Simulation summary

NbVCl6 in P-31m | r2SCAN with spin–orbit coupling | spin-only saturation magnetization μ₀M_s: 0.12 T